Simulation summary

| compound | symmetry | theory | result | measured |
|---|---|---|---|---|
| SrMg4Au5 | P4/mmm, tetragonal | DFT-r2SCAN | unscreened plasma energy of free electrons 6.94 eV; least unscreened plasma energy over polarisations 4.76 eV; plasmonic quality −ε1/ε2 at 633 nm 0.71; sunlight absorbed by an opaque piece 20 %; daylight through a 10 nm film 22 %; width of hyperbolic range 0.00 eV | - |
| Li2Sm2Ge3 | Cmcm, orthorhombic | DFT-r2SCAN | unscreened plasma energy of free electrons 2.13 eV; least unscreened plasma energy over polarisations 1.46 eV; lowest plasmon 14.87 eV; sunlight absorbed by an opaque piece 52 %; daylight through a 10 nm film 23 %; width of hyperbolic range 0.00 eV | - |
| ZrZnAl | P63/mmc | DFT-r2SCAN | unscreened plasma energy of free electrons 4.08 eV; least unscreened plasma energy over polarisations 2.87 eV; lowest plasmon 15.86 eV; sunlight absorbed by an opaque piece 49 %; daylight through a 10 nm film 28 %; width of hyperbolic range 0.00 eV | - |
| Ca5Mg3 | P4/mmm, tetragonal | DFT-r2SCAN | unscreened plasma energy of free electrons 4.76 eV; least unscreened plasma energy over polarisations 4.63 eV; lowest plasmon 9.35 eV; plasmonic quality −ε1/ε2 at 633 nm 1.8; sunlight absorbed by an opaque piece 27 %; daylight through a 10 nm film 55 % | - |
| YNiPt | Imma, orthorhombic | DFT-r2SCAN | unscreened plasma energy of free electrons 3.26 eV; least unscreened plasma energy over polarisations 3.20 eV; lowest plasmon 11.63 eV; plasmonic quality −ε1/ε2 at 633 nm 0.04; sunlight absorbed by an opaque piece 38 %; daylight through a 10 nm film 17 % | - |
| Sc2NiAu3 | P4mm, tetragonal | DFT-r2SCAN | unscreened plasma energy of free electrons 4.27 eV; least unscreened plasma energy over polarisations 4.19 eV; lowest plasmon 11.66 eV; sunlight absorbed by an opaque piece 51 %; daylight through a 10 nm film 24 %; width of hyperbolic range 0.00 eV | - |
| Mg3PtIn | Pmmn, orthorhombic | DFT-r2SCAN | unscreened plasma energy of free electrons 6.39 eV; least unscreened plasma energy over polarisations 6.01 eV; lowest plasmon 11.69 eV; plasmonic quality −ε1/ε2 at 633 nm 0.95; sunlight absorbed by an opaque piece 26 %; daylight through a 10 nm film 28 % | - |
| Mg2PtCu | Pmmm, orthorhombic | DFT-r2SCAN | unscreened plasma energy of free electrons 7.09 eV; least unscreened plasma energy over polarisations 6.27 eV; lowest plasmon 11.03 eV; plasmonic quality −ε1/ε2 at 633 nm 1.3; sunlight absorbed by an opaque piece 22 %; daylight through a 10 nm film 31 % | - |
| AlTa4Se8 | F-43m, cubic | DFT-r2SCAN | unscreened plasma energy of free electrons 1.29 eV; lowest plasmon 20.61 eV; sunlight absorbed by an opaque piece 69 %; daylight through a 10 nm film 47 %; mean interband ε2 from 800 to 2500 nm 3.7 | - |
| Mg3Ru2PtSn3 | P-62m, hexagonal | DFT-r2SCAN | unscreened plasma energy of free electrons 3.62 eV; least unscreened plasma energy over polarisations 3.27 eV; lowest plasmon 16.45 eV; sunlight absorbed by an opaque piece 47 %; daylight through a 10 nm film 33 %; width of hyperbolic range 0.00 eV | - |
| La2PBr2 | P-3m1, trigonal | r2SCAN+rVV10 | unscreened plasma energy of free electrons 2.87 eV; least unscreened plasma energy over polarisations 0.47 eV; lowest plasmon 1.41 eV; interband onset 1.75 eV; width of clear window above plasmon 0.34 eV; sunlight absorbed by an opaque piece 69 % | - |
| Ag3Zn | C2/m | DFT-r2SCAN | unscreened plasma energy of free electrons 8.59 eV; least unscreened plasma energy over polarisations 8.52 eV; plasmonic quality −ε1/ε2 at 633 nm 5.2; sunlight absorbed by an opaque piece 13 %; daylight through a 10 nm film 50 %; width of hyperbolic range 0.00 eV | - |
| YMnCo4 | F-43m, cubic | DFT-r2SCAN | unscreened plasma energy of free electrons 4.10 eV; lowest plasmon 9.22 eV; plasmonic quality −ε1/ε2 at 633 nm 0.25; sunlight absorbed by an opaque piece 37 %; daylight through a 10 nm film 21 %; mean interband ε2 from 800 to 2500 nm 43 | - |
| Y3Mg3Pd2Pt | P-62m, hexagonal | DFT-r2SCAN | unscreened plasma energy of free electrons 3.41 eV; least unscreened plasma energy over polarisations 2.76 eV; lowest plasmon 11.62 eV; plasmonic quality −ε1/ε2 at 633 nm 0.54; sunlight absorbed by an opaque piece 37 %; daylight through a 10 nm film 34 % | - |
| Mn2ZnC | R3m, rhombohedral | DFT-r2SCAN | unscreened plasma energy of free electrons 3.35 eV; least unscreened plasma energy over polarisations 2.49 eV; lowest plasmon 13.38 eV; sunlight absorbed by an opaque piece 45 %; daylight through a 10 nm film 27 %; width of hyperbolic range 0.00 eV | - |
| SrCaAgGa | Amm2, orthorhombic | DFT-r2SCAN | unscreened plasma energy of free electrons 3.95 eV; least unscreened plasma energy over polarisations 2.78 eV; lowest plasmon 9.98 eV; plasmonic quality −ε1/ε2 at 633 nm 0.99; sunlight absorbed by an opaque piece 37 %; daylight through a 10 nm film 44 % | - |
| V4GaSiC2 | P-6m2 | DFT-r2SCAN | unscreened plasma energy of free electrons 3.67 eV; least unscreened plasma energy over polarisations 1.67 eV; lowest plasmon 18.96 eV; sunlight absorbed by an opaque piece 46 %; daylight through a 10 nm film 26 %; width of hyperbolic range 0.00 eV | - |
| Nb3W5 | Im-3m, cubic | DFT-r2SCAN | unscreened plasma energy of free electrons 7.58 eV; lowest plasmon 14.88 eV; plasmonic quality −ε1/ε2 at 633 nm 0.23; sunlight absorbed by an opaque piece 35 %; daylight through a 10 nm film 21 %; mean interband ε2 from 800 to 2500 nm 30 | - |
| hcp Fe | P63/mmc | DFT-r2SCAN | unscreened plasma energy of free electrons 6.98 eV; least unscreened plasma energy over polarisations 6.86 eV; lowest plasmon 14.51 eV; plasmonic quality −ε1/ε2 at 633 nm 0.17; sunlight absorbed by an opaque piece 36 %; daylight through a 10 nm film 23 % | Fe (Im-3m): plasma energy = 3.94 eV (from infrared Drude fit, optical) |
| CaAg3Ge2 | Immm, orthorhombic | DFT-r2SCAN | unscreened plasma energy of free electrons 4.25 eV; least unscreened plasma energy over polarisations 3.52 eV; lowest plasmon 12.12 eV; sunlight absorbed by an opaque piece 44 %; daylight through a 10 nm film 33 %; width of hyperbolic range 0.00 eV | - |
| NiAuZn6 | P4/mmm, tetragonal | DFT-r2SCAN | unscreened plasma energy of free electrons 7.75 eV; least unscreened plasma energy over polarisations 7.03 eV; lowest plasmon 13.30 eV; plasmonic quality −ε1/ε2 at 633 nm 0.62; sunlight absorbed by an opaque piece 25 %; daylight through a 10 nm film 21 % | - |
| SrGa3Ge | I4mm, tetragonal | DFT-r2SCAN | unscreened plasma energy of free electrons 5.25 eV; least unscreened plasma energy over polarisations 2.34 eV; lowest plasmon 13.18 eV; sunlight absorbed by an opaque piece 37 %; daylight through a 10 nm film 17 %; width of hyperbolic range 0.00 eV | - |
| In5Ga5Bi | P-6m2, hexagonal | DFT-r2SCAN | unscreened plasma energy of free electrons 6.19 eV; least unscreened plasma energy over polarisations 5.01 eV; lowest plasmon 12.14 eV; plasmonic quality −ε1/ε2 at 633 nm 1.2; sunlight absorbed by an opaque piece 18 %; daylight through a 10 nm film 11 % | - |
| Co2Ge | P4/nmm, tetragonal | DFT-r2SCAN | unscreened plasma energy of free electrons 4.49 eV; least unscreened plasma energy over polarisations 3.82 eV; lowest plasmon 18.49 eV; plasmonic quality −ε1/ε2 at 633 nm 0.33; sunlight absorbed by an opaque piece 38 %; daylight through a 10 nm film 25 % | - |
| Sc4AlGeN2 | P-6m2 | DFT-r2SCAN | unscreened plasma energy of free electrons 3.91 eV; least unscreened plasma energy over polarisations 1.30 eV; lowest plasmon 13.67 eV; sunlight absorbed by an opaque piece 46 %; daylight through a 10 nm film 36 %; width of hyperbolic range 0.00 eV | - |
| Sb3O7 | Imma | DFT-r2SCAN | unscreened plasma energy of free electrons 1.89 eV; least unscreened plasma energy over polarisations 0.12 eV; lowest plasmon 1.64 eV; width of clear window above plasmon 0.98 eV; sunlight absorbed by an opaque piece 77 %; daylight through a 10 nm film 94 % | - |
| LaRh2In | P63/mmc | DFT-r2SCAN | unscreened plasma energy of free electrons 3.47 eV; least unscreened plasma energy over polarisations 3.13 eV; lowest plasmon 10.64 eV; plasmonic quality −ε1/ε2 at 633 nm 0.02; sunlight absorbed by an opaque piece 41 %; daylight through a 10 nm film 21 % | - |
| Y4Ru2Ag | R-3m | DFT-r2SCAN | unscreened plasma energy of free electrons 3.16 eV; least unscreened plasma energy over polarisations 2.89 eV; lowest plasmon 10.68 eV; plasmonic quality −ε1/ε2 at 633 nm 0.16; sunlight absorbed by an opaque piece 42 %; daylight through a 10 nm film 26 % | - |
| YMgCu2Si2 | P-3m1, trigonal | DFT-r2SCAN | unscreened plasma energy of free electrons 4.94 eV; least unscreened plasma energy over polarisations 4.74 eV; lowest plasmon 15.07 eV; sunlight absorbed by an opaque piece 48 %; daylight through a 10 nm film 31 %; width of hyperbolic range 0.00 eV | - |
| TiSn2 | Fddd, orthorhombic | DFT-r2SCAN | unscreened plasma energy of free electrons 3.40 eV; least unscreened plasma energy over polarisations 2.69 eV; lowest plasmon 14.96 eV; sunlight absorbed by an opaque piece 42 %; daylight through a 10 nm film 23 %; width of hyperbolic range 0.00 eV | - |
| YRuPd2Ga4 | R-3m | DFT-r2SCAN | unscreened plasma energy of free electrons 4.22 eV; least unscreened plasma energy over polarisations 2.37 eV; lowest plasmon 14.92 eV; sunlight absorbed by an opaque piece 46 %; daylight through a 10 nm film 28 %; width of hyperbolic range 0.00 eV | - |
| RhPdZn2 | P4/mmm, tetragonal | DFT-r2SCAN | unscreened plasma energy of free electrons 5.71 eV; least unscreened plasma energy over polarisations 5.58 eV; lowest plasmon 18.81 eV; plasmonic quality −ε1/ε2 at 633 nm 0.25; sunlight absorbed by an opaque piece 40 %; daylight through a 10 nm film 28 % | - |